First-principles data

| Compound | Symmetry | System | Functional | Remark | Result |
|---|---|---|---|---|---|
| monoclinic HfO2 | P21/c | Ti on Hf's site next to interstitial O | PBE0 | - | transition level ε(+1/+2) measured from the VBM 1.40 eV; transition level ε(0/+1) measured from the VBM 1.57 eV; transition level ε(-2/0) measured from the VBM 2.75 eV; transition level ε(-3/-2) measured from the VBM 4.46 eV; transition level ε(-4/-3) measured from the VBM 5.95 eV |
| cubic pyrochlore yttrium pyrogermanate | - | Ge_i | hybrid DFT (HSE06) | further charges may be stable | transition level ε(+2/+4) measured from the VBM 2.84 eV; transition level ε(+2/+4) measured down from the CBM 2.35 eV; transition level ε(0/+2) measured from the VBM 4.29 eV; transition level ε(0/+2) measured down from the CBM 0.89 eV |
| lapieite (CuNiSbS3) | - | Ni_Cu | hybrid DFT (HSE06) | - | transition level ε(0/+1) measured from the VBM 0.76 eV; donor ionization energy (0/+1) 0.66 eV |
| silica (SiO2) | Cc | Al_Si, at (0, 0.13, 0), Wyckoff 4a | hybrid DFT (HSE06) | further charges may be stable | acceptor ionization energy (-1/0) 1.42 eV; transition level ε(-1/0) measured down from the CBM 6.07 eV |
| CdZnSe2 | P3m1 | interstitial Cd | hybrid DFT (HSE06) | further charges may be stable | transition level ε(+1/+2) measured from the VBM 1.68 eV; transition level ε(+1/+2) measured down from the CBM 0.07 eV; transition level ε(0/+1) measured from the VBM 1.73 eV; donor ionization energy (0/+1) 0.02 eV |
| Cd7ZnTe8 | F-43m | Sm on Cd's site, site 24g at 0.0 0.25 0.25 | r²SCAN+rVV10 with HSE06 band edges | further charges may be stable; 4f levels left out | transition level ε(0/+1) measured from the VBM 1.59 eV; donor ionization energy (0/+1) 0.01 eV |
| cubic Y2O3 | Ia-3 | Zr on Y's site next to a vacancy of Y | PBE0 | the host may rearrange around Zr_Y–v_Y(+1) | transition level ε(-2/+1) measured from the VBM 1.93 eV |
| CsTmZnSe3 | Cmcm | V_Se, Wyckoff site 8f, x = 0, y = 0.38, z = 0.56 | r²SCAN+rVV10 with HSE06 band edges | further charges may be stable; 4f levels left out | transition level ε(+1/+2) measured from the VBM 1.07 eV; transition level ε(+1/+2) measured down from the CBM 2.00 eV; transition level ε(0/+1) measured from the VBM 1.19 eV; donor ionization energy (0/+1) 1.88 eV |
| Ba2LaAg5S6 | C2/m | Y_Ba | hybrid DFT (HSE06) | - | transition level ε(-1/+1) measured from the VBM 2.10 eV; transition level ε(-1/+1) measured down from the CBM 0.16 eV |
| AlSnSbO6 | P-31c | F_O | r²SCAN with HSE06 band edges | - | transition level ε(0/+1) measured from the VBM 3.53 eV; donor ionization energy (0/+1) 0.03 eV |
| C-type scandium oxide | - | H_i | PBE0 | - | transition level ε(-1/+1) measured from the VBM 4.17 eV |
| Mg2Cd3Se5 | I-4m2 | Li_Cd, crystallographic site 4e, x/a = 0, y/b = 0, z/c = 0.2 | r²SCAN+rVV10 with HSE06 band edges | further charges may be stable | acceptor ionization energy (-1/0) 0.42 eV; transition level ε(-1/0) measured down from the CBM 1.83 eV |